Interstitial H in LiAsF6 [R-3] (in the growth that favours it most) was studied in r²SCAN with HSE06 band edges, where its formation energy at the VBM for charge state +1 equals -3.58 eV, its formation energy at the VBM for charge state 0 equals 2.01 eV and its formation energy at the VBM for charge state -1 equals 8.04 eV.
Within r²SCAN+rVV10 with HSE06 band edges, a native Ba interstitial in ordered BaSe₀.₈S₀.₂ [#71] (at the allowed chemical potentials that minimize its formation energy) (remark: further charges may be stable) is found to have a formation energy at the VBM for charge state +2 of -1.70 eV, a formation energy at the VBM for charge state +1 of 0.91 eV and a formation energy at the VBM for charge state 0 of 3.73 eV.
Within r²SCAN with HSE06 band edges, Br at the Te position in pyrite-type RuTe₂ (at the allowed chemical potentials that minimize its formation energy) is found to have a formation energy at the VBM for charge state +1 of 0.41 eV.
Within r²SCAN+rVV10 with HSE06 band edges, antisite Y on the Bi sublattice in BiSe₃Y [#11] (at the allowed chemical potentials that minimize its formation energy) is found to have a formation energy at the VBM for charge state +2 of 0.27 eV and a formation energy at the VBM for charge state 0 of -0.06 eV.
Sb at the Te position in wurtzite TeZn (at the allowed chemical potentials that minimize its formation energy) was studied in r²SCAN+rVV10 with HSE06 band edges, where its formation energy at the VBM for charge state 0 equals 1.08 eV and its formation energy at the VBM for charge state -1 equals 1.23 eV.
Within r²SCAN with HSE06 band edges, Sb at the Sn position in O₄SnZn₂ [#65] (at the allowed chemical potentials that minimize its formation energy) (remark: further charges may be stable) is found to have a formation energy at the VBM for charge state +1 of -2.45 eV.
Within r²SCAN with HSE06 band edges, interstitial Ag in AgZnPO4 [P21/c] (in the growth that favours it most) is found to have a formation energy at the VBM for charge state +1 of -1.12 eV, a formation energy at the VBM for charge state 0 of 1.64 eV and a formation energy at the VBM for charge state -1 of 4.53 eV.
Sn at the Bi position in anti-K2NiF4-type Bi₂Ca₄O (at the allowed chemical potentials that minimize its formation energy) was studied in r²SCAN+rVV10 with HSE06 band edges, where its formation energy at the VBM for charge state 0 equals 0.92 eV and its formation energy at the VBM for charge state -1 equals 0.93 eV.
Within r²SCAN+rVV10 with HSE06 band edges, Mg on In's site in CdInAsS [R3m] (in the growth that favours it most) is found to have a formation energy at the VBM for charge state 0 of 1.64 eV and a formation energy at the VBM for charge state -1 of 1.67 eV.
Sr at the Ag position in orthorhombic AgAlO₂ (in equilibrium with the host's decomposition products) was studied in r²SCAN with HSE06 band edges, where its formation energy at the VBM for charge state +1 equals -0.53 eV.
Within r²SCAN with HSE06 band edges, N on O's site in cubic Y2O3 [Ia-3] (in the growth that favours it most) is found to have a formation energy at the VBM for charge state +3 of -2.27 eV, a formation energy at the VBM for charge state +2 of -1.15 eV, a formation energy at the VBM for charge state 0 of 2.06 eV and a formation energy at the VBM for charge state -1 of 4.51 eV.
Within r²SCAN with HSE06 band edges, F at the O position in rhombohedral BaO₃Ti (at the allowed chemical potentials that minimize its formation energy) (remark: further charges may be stable) is found to have a formation energy at the VBM for charge state +1 of -3.39 eV and a formation energy at the VBM for charge state 0 of 0.13 eV.
N at the O position in Ruddlesden-Popper Ba₂O₄Zr (4c site (0, 0.5, 0), most favorable growth conditions for this defect) was studied in r²SCAN with HSE06 band edges (remark: further charges may be stable), where its formation energy at the VBM for charge state +3 equals -2.25 eV, its formation energy at the VBM for charge state +2 equals -1.16 eV, its formation energy at the VBM for charge state 0 equals 1.77 eV and its formation energy at the VBM for charge state -1 equals 3.64 eV.
Within r²SCAN+rVV10 with HSE06 band edges, interstitial O in ZnAs2O4 [P21/c] (in the growth that favours it most) (remark: further charges may be stable) is found to have a formation energy at the VBM for charge state 0 of 0.97 eV and a formation energy at the VBM for charge state -2 of 7.87 eV.
Sc on Ga's site in Sr2ScGaO5 [Ima2] (in the growth that favours it most) was studied in r²SCAN with HSE06 band edges, where its formation energy at the VBM for charge state 0 equals 0.43 eV.
A H interstitial in wurtz-stannite Ag₂CdS₄Si (at the allowed chemical potentials that minimize its formation energy) was studied in r²SCAN with HSE06 band edges, where its formation energy at the VBM for charge state +1 equals 0.38 eV and its formation energy at the VBM for charge state -1 equals 3.42 eV.